When ordered In0.5Ga0.5Bi (space group I-42d, No. 122) is calculated with r2SCAN meta-GGA, the cell volume is 562.4 Å³ and the number of atoms in the cell is 16.